| Compound | Symmetry | Case | Theory | Remark | Final-state energy for H2S dissociation onto adjacent sites (r2SCAN) [eV] |
|---|---|---|---|---|---|
| CeNiB4 | I4/mmm | (111) surface | r2SCAN | on (111), S next to Ce and Ni, H to B, Ce and Ni | -1.96 |